Crystal & Symmetry & Theory & Remark & Eb (lowest singlet exciton, G0W0 QP levels) [eV] \\
\hline
cubic Zr3WN6 & Ia-3 & the Wannier-Mott model (on r2SCAN's masses and permittivity) & by the Wannier-Mott model & 0.0314 \\